Calculations on Li3N (P6/mmm, hexagonal) with r2SCAN shifted to the HSE06 gap yield a refractive index at 589 nm (across c) of 2.49 and a refractive index at 589 nm (along c) of 2.40. Experimentally, Li3N (P6/mmm) has a refractive index of 2.12 (at 589 nm) and a refractive index of 2.12 (at 589 nm, only one index listed).
With r2SCAN+U shifted to the HSE06 gap, we obtain for CeAgP4O12 (P21/c) a refractive index at 589 nm (along b) of 1.61, a refractive index at 589 nm (along a) of 1.62 and a refractive index at 589 nm (perpendicular to the ab plane) of 1.64.